First-principles data

- SrRhZn in P4/nmm, (100) surface, 4.5 Å film: HSE work function Φ 2.82 eV
- GdNiIn₂ in No. 63, (001) slab, terminated by In over GdNi: r²SCAN work function Φ 4.17 eV
- Ta₅Co in No. 12, (100) slab, film 4.8 angstroms in thickness: HSE12s (remark: doubtful) work function Φ 3.78 eV
- Nb4NiGe in I422, (100) surface, no spin: r²SCAN work function Φ 3.47 eV
- Ti₃MoPt in No. 63, (001) slab, film 6.6 angstroms in thickness: r²SCAN work function Φ 4.46 eV
- bismuth copper oxytelluride in No. 129, (101) slab, terminated by Bi over CuO: r²SCAN work function Φ 3.61 eV
- GeSeTe, 2D slab, +1% in-plane biaxial strain: PBEsol+SOC (remark: doubtful) work function Φ 5.20 eV
- SrNb₂O₃ in No. 139, (001) slab: r²SCAN work function Φ 1.85 eV
- La₃Sn₇ in No. 65, (001) slab, terminated by 3 Sn (out of 5 Sn) over La₃Sn₂: r²SCAN work function Φ 4.38 eV
- V₄W₅ in No. 12, (010) slab, film 8.6 angstroms in thickness: HSE work function Φ 4.91 eV
- HfNi₂As₂ in No. 164, (112̄0) slab, film 5.9 angstroms in thickness: vdW-DF-C09 work function Φ 4.47 eV
- Re₂RuB₆ in No. 63, (021) slab: r²SCAN work function Φ 5.28 eV
- MgRh₃Al₂ in No. 123, (101) slab, terminated by RhAl over MgRh: r²SCAN work function Φ 3.99 eV
- Ti₂P₃ in No. 166, (101̄7) slab: r²SCAN work function Φ 4.77 eV
- CaAg₂GaS₄ in No. 121, (100) slab, film 6.8 angstroms in thickness: GGA-PBEsol work function Φ 6.28 eV
- Cr₂ZrTaO₈ in No. 65, (110) slab, terminated by 2 O over ZrTa: r²SCAN work function Φ 6.28 eV
- TiW3 in Immm, (103) surface: r²SCAN work function Φ 3.90 eV
- BaAgAuBi₂ in No. 11, (100) slab, terminated by Bi over AgBi: r²SCAN+rVV10 work function Φ 3.97 eV
- Hf₈C₄N in No. 166, (101̄1) slab, terminated by a half-occupied layer of C over 4 Hf: r²SCAN work function Φ 4.89 eV
- BaSr in P-3m1, (10-10) surface, 14.7 Å film: LDA work function Φ 2.51 eV
- HfTeSe in C2/m, (100) surface, ending in Te over Se: r²SCAN+rVV10 work function Φ 4.97 eV
- Y₃Ru₄Al₁₂ in No. 194, (0001) slab, terminated by Y₃Al₄ over 3 Al: r²SCAN work function Φ 3.95 eV
- Co₂PS₃ in No. 4, (001) slab: r²SCAN work function Φ 5.02 eV
- Ba4Zn3Ga5 in P-6m2, (11-28) surface: r²SCAN work function Φ 2.87 eV
- V2Ru3Zn in P4/mmm, (100) surface, ending in 3 Ru over V2Zn: r²SCAN work function Φ 3.93 eV
- LaCoNi4 in Cmmm, (100) surface: r²SCAN work function Φ 3.68 eV
- WMnB in No. 69, (111) slab: r²SCAN work function Φ 4.13 eV
- Pt₅ZnP in No. 123, (100) slab, terminated by Pt₂Zn over Pt₃P: r²SCAN work function Φ 4.89 eV
- inverse Heusler Fe₂CoGa, (111) slab, terminated by Fe over Co: r²SCAN work function Φ 4.16 eV
- MgNiIr in No. 74, (001) slab, terminated by a half-occupied layer of Ni over Mg: r²SCAN work function Φ 4.14 eV
- pyrite copper ditelluride, (210) slab, terminated by Cu over 2 Te: r²SCAN work function Φ 5.12 eV
- NbW₄Mo in No. 35, (100) slab, film 9.5 angstroms in thickness: r²SCAN+SOC work function Φ 4.07 eV